{"compound": "LiBaMgRuSi", "space_group": "#129", "method": "r²SCAN", "unit-cell volume (10 atoms) [Å³]": 237.5}
{"compound": "TiWCoCu", "space_group": "#47", "method": "SevenNet-l3i5 (machine-learned potential)", "cell volume [Å³]": 53.90, "number of formula units Z": 1}
{"compound": "Cd₄P₂I₃", "space_group": "#61", "method": "PBEsol", "volume of the conventional unit cell (72 atoms) [Å³]": 2033}
{"compound": "titanite-type CaGe₂O₅", "space_group": "#15", "method": "r2SCAN+rVV10", "unit cell volume [Å³]": 361.0, "number of atoms in the cell": 32, "volume per atom [Å³]": 11.28}
{"compound": "Mg₃PdGa₂Al₃", "space_group": "#189", "method": "PET-OMat-S (machine-learned potential)", "volume of the unit cell (9 atoms) [Å³]": 163.7}
{"compound": "water", "space_group": "#63", "method": "r2SCAN+rVV10", "cell volume V [Å³]": 82.44, "number of formula units Z": 4}
{"compound": "gallium-II", "space_group": "#220", "method": "PBEsol", "cell volume [Å³]": 214.7, "number of atoms in the cell": 12}
{"compound": "MnB₂O₄", "space_group": "#15", "method": "PBE+U", "unit-cell volume (28 atoms) [Å³]": 244.4, "volume per atom [Å³]": 8.730}
{"compound": "BaHg", "space_group": "#221", "method": "r²SCAN", "unit cell volume [Å³]": 71.81, "number of atoms in the cell": 2}
{"compound": "Ag₈Au₄Bi", "space_group": "#25", "method": "r²SCAN", "unit cell volume [Å³]": 248.2, "number of atoms in the cell": 13}
{"compound": "Na₂LiVO₄", "space_group": "#121", "method": "r2SCAN+D3", "unit cell volume (Z = 2) [Å³]": 206.4}
{"compound": "silicon dicarbodiimide", "space_group": "#224", "method": "r2SCAN+rVV10", "volume of the conventional unit cell (14 atoms) [Å³]": 292.3}